- LaScZn (P4/nmm, no. 129): r2SCAN meta-GGA volume-specific absorption cross-section σ_abs/V of a small sphere in H₂O (400–700 nm) 19 μm²/μm³, volume-specific absorption cross-section σ_abs/V of a small sphere in H₂O (700–1350 nm) 4.7 μm²/μm³